Simulation summary

monoclinic Au1 Cu1 Y2 in No. 11 / DFT (r2SCAN) / volume of the unit cell (8 atoms): 181.9 Å³
rhombohedral As1 Te2 Zr2 in No. 166 / DFT (r2SCAN) / unit cell volume (hexagonal axes, 15 atoms): 406.6 Å³ / volume per atom: 27.11 Å³
cubic Co2 Mg3 Ti1 in No. 227 / DFT (r2SCAN) / unit cell volume: 1551 Å³ / number of atoms in the cell: 96
ThCl4 in I41/a / DFT (r2SCAN) / volume of the unit cell: 546.4 Å³ / number of atoms in the cell: 20 / volume per atom: 27.32 Å³
cubic C1 La3 Tl1 in No. 221 / DFT (PBE) / unit-cell volume: 146.6 Å³ / number of atoms in the cell: 5
rhombohedral Al2 Ca1 Pt1 in No. 160 / PET-MAD-S 1.6 (machine-learned potential) / conventional cell volume (hexagonal axes, Z = 3): 258.5 Å³
TaNbMoC2 in R3m / PET-OMat-S (machine-learned potential) / cell volume V (hexagonal axes): 188.2 Å³ / number of atoms in the cell: 15
orthorhombic O6 Pb1 Sr1 Ti2 in No. 38 / revPBE / cell volume V (Z = 2): 281.0 Å³ / volume per atom: 14.05 Å³
RbScGaF7 in Amm2 / DFT (PBEsol) / volume of the conventional unit cell: 268.7 Å³ / number of atoms in the cell: 20 / volume per atom: 13.43 Å³
Y3BiSb2 in Immm / DFT (r2SCAN) / unit cell volume (12 atoms): 365.6 Å³ / volume per atom: 30.47 Å³
monoclinic Ge1 S5 Sc5 in No. 12 / DFT (PBEsol) / unit cell volume: 419.8 Å³ / number of atoms in the cell: 22 / volume per atom: 19.08 Å³
rhombohedral B2 Fe2 O7 Sr1 in No. 155 / PBE+U / conventional cell volume (hexagonal axes, Z = 3): 563.4 Å³